C2H7GdO8S in P-1, No. 2
functional: r²SCAN+rVV10
phonon entropy at 50 K: 17 J/(mol K)
phonon entropy at 100 K: 68 J/(mol K)
phonon entropy at 200 K: 167 J/(mol K)
phonon entropy at 298 K: 253 J/(mol K)
phonon entropy at 600 K: 452 J/(mol K)
phonon entropy at 1000 K: 638 J/(mol K)